Simulation summary

## Ag2BeSiS4 [I-4], Be vacancy
r²SCAN with HSE06 band edges results
remark: further charges may be stable
transition level ε(+1/+2) measured from the VBM: 0.07 eV
transition level ε(+1/+2) measured down from the CBM: 3.31 eV
transition level ε(0/+1) measured from the VBM: 0.51 eV
transition level ε(0/+1) measured down from the CBM: 2.87 eV

## Cu₂HfTe₃ [C2/m], Cuᵢ center
DD-RSH-CAM results
transition level ε(0/+1) measured from the VBM: 0.53 eV
transition level ε(0/+1) measured down from the CBM: 0.06 eV

## CdS [P6₃mc], Li(Cd) center, Wyckoff position 2b at (1/3, 2/3, 0.83)
DD-RSH-CAM results
transition level ε(−1/+1) measured from the VBM: 0.83 eV
transition level ε(−1/+1) measured down from the CBM: 1.92 eV

## Ba₃Te₂O₉ [P6₃/mmc], K(Ba) center, 4f position, fractional coordinates 1/3, 2/3, 0.56
r²SCAN with HSE06 band edges results
remark: further charges may be stable
transition level ε(−1/0) measured from the VBM: 0.86 eV
transition level ε(−1/0) measured down from the CBM: 3.63 eV

## 4H-SiC [P63mc], interstitial F
HSE06 results
transition level ε(−1/+1) measured from the VBM: 0.97 eV
transition level ε(−1/+1) measured down from the CBM: 2.18 eV

## MgAs₄ [P4₁2₁2], O(As) center, Wyck. 8b, frac. coords. 0.02 0.9 0.13
DD-RSH-CAM results
transition level ε(0/+1) measured from the VBM: 0.41 eV
transition level ε(0/+1) measured down from the CBM: 1.06 eV
transition level ε(−1/0) measured from the VBM: 0.77 eV
transition level ε(−1/0) measured down from the CBM: 0.70 eV

## SrLa2O4 [Fd-3m], interstitial H
HSE06 results
transition level ε(−1/+1) measured from the VBM: 3.67 eV
transition level ε(−1/+1) measured down from the CBM: 1.48 eV

## Na₂LuMoO₄(PO₄) [Ibca], Vac(Lu) center
HSE06 results
remark: further charges may be stable
transition level ε(+1/+2) measured from the VBM: 0.85 eV
transition level ε(+1/+2) measured down from the CBM: 4.86 eV
transition level ε(−3/+1) measured from the VBM: 2.05 eV
transition level ε(−3/+1) measured down from the CBM: 3.66 eV

## 3R-LaCuO₂, Zr(La) center
r²SCAN with HSE06 band edges results
transition level ε(−1/+1) measured from the VBM: 3.17 eV
transition level ε(−1/+1) measured down from the CBM: 0.70 eV

## C-type Sc₂O₃, Crᵢ center
HSE06 results
remark: further charges may be stable
transition level ε(+3/+4) measured from the VBM: 0.21 eV
transition level ε(+3/+4) measured down from the CBM: 5.51 eV
transition level ε(+1/+3) measured from the VBM: 3.50 eV
transition level ε(+1/+3) measured down from the CBM: 2.21 eV
transition level ε(0/+1) measured from the VBM: 5.05 eV
transition level ε(0/+1) measured down from the CBM: 0.67 eV

## NbS₃-I [P-1], F(S) center, Wyckoff site 2i, x = 0.04, y = 0.13, z = 0.84
r²SCAN+rVV10 with HSE06 band edges results
transition level ε(0/+1) measured from the VBM: 0.43 eV
transition level ε(0/+1) measured down from the CBM: 0.66 eV
transition level ε(−1/0) measured from the VBM: 0.78 eV
transition level ε(−1/0) measured down from the CBM: 0.31 eV

## Tl₂SiS₃ [P-1], P(Si) center
DD-RSH-CAM results
transition level ε(−1/+1) measured from the VBM: 1.75 eV
transition level ε(−1/+1) measured down from the CBM: 1.17 eV